CrCuTe4 (P2/m), +1.5% biaxial strain in the (100) plane
functional: PBEsol
magnetic moment: 0.4 μB/atom

intermetallic TiPtAu(110) surface (I4mm), thickness t = 9.4 Å
functional: r2SCAN+SOC
calculated band gap: 0.0 eV

BaLa<sub>2</sub>PdO<sub>5</sub> (barium lanthanum palladium oxide) (P4/mbm), free holes
functional: r2SCAN + SOC
Seebeck coefficient at 900 K (doping 1e+18 per cm³): 858 μV/K
Seebeck coefficient at 900 K (doping 1e+19 per cm³): 660 μV/K
Seebeck coefficient at 900 K (doping 1e+20 per cm³): 461 μV/K
Seebeck coefficient at 900 K (doping 1e+21 per cm³): 264 μV/K

Cu<sub>2</sub>InTe<sub>3</sub> (copper indium telluride) (Cc)
functional: r2SCAN+rVV10
resistivity times mean free path along worst axis: 34.7 ×10⁻¹⁶ Ω m²